{"formula": "α-quartz germanium dioxide", "sg": "No. 152", "case": "nitrogen incorporated on the oxygen sublattice neighboring hafnium incorporated on the germanium sublattice (NO–HfGe)", "xc": "HSE06 hybrid DFT", "remark": "shallow levels aren't counted", "lowest stable charge [e]": -1}
{"formula": "c-indium oxide", "case": "silicon incorporated on the indium sublattice neighboring aluminum incorporated on the indium sublattice (SiIn–AlIn)", "xc": "HSE06 hybrid DFT", "remark": "shallow levels aren't counted", "lowest stable charge [e]": 1}
{"formula": "sinoite (disilicon dinitride oxide)", "case": "silicon–oxygen divacancy (VSi–VO)", "xc": "HSE06 hybrid DFT", "remark": "v_O–v_Si(-4) may not be converged; shallow levels aren't counted", "lowest stable charge [e]": -4}
{"formula": "zinc blende gallium arsenide", "case": "zinc incorporated on the gallium sublattice neighboring magnesium incorporated on the gallium sublattice (ZnGa–MgGa)", "xc": "HSE06 hybrid DFT", "remark": "shallow levels aren't counted", "lowest stable charge [e]": -2}
{"formula": "HZO", "sg": "No. 7", "case": "vacancy on the oxygen sublattice neighboring strontium incorporated on the hafnium sublattice (VO–SrHf), compositionally ordered alloy", "xc": "HSE06 hybrid DFT", "remark": "shallow levels aren't counted", "lowest stable charge [e]": -4}
{"formula": "4H-silicon carbide", "case": "interstitial hydrogen neighboring chlorine incorporated on the carbon sublattice (Hᵢ–Cl_C)", "xc": "HSE06 hybrid DFT", "remark": "shallow levels aren't counted", "lowest stable charge [e]": -1}
{"formula": "baddeleyite-type hafnium oxide", "case": "nitrogen incorporated on the oxygen sublattice neighboring magnesium incorporated on the hafnium sublattice (NO–MgHf)", "xc": "HSE06 hybrid DFT", "remark": "shallow levels aren't counted", "lowest stable charge [e]": -3}
{"formula": "zinc blende cadmium telluride", "case": "arsenic incorporated on the tellurium sublattice (AsTe)", "xc": "HSE06 hybrid DFT", "remark": "shallow levels aren't counted", "lowest stable charge [e]": -1}
{"formula": "beta-silicon nitride", "sg": "No. 176", "case": "hafnium incorporated on the silicon sublattice (HfSi)", "xc": "HSE06 hybrid DFT", "remark": "some electrons of Hf_Si(-2) may be the host's own; shallow levels aren't counted", "lowest stable charge [e]": -2}
{"formula": "monoclinic gallium oxide", "case": "lithium incorporated on the gallium sublattice neighboring chlorine incorporated on the oxygen sublattice (LiGa–ClO)", "xc": "HSE06 hybrid DFT", "remark": "shallow levels aren't counted", "lowest stable charge [e]": -1}
{"formula": "IGZO", "sg": "No. 10", "case": "vacancy on the indium sublattice neighboring lithium incorporated on the zinc sublattice (VIn–LiZn), compositionally ordered alloy", "xc": "HSE06 hybrid DFT", "remark": "Li_Zn–v_In(-4) may not be converged; Li_Zn–v_In can rearrange into a lower defect; shallow levels aren't counted", "lowest stable charge [e]": -4}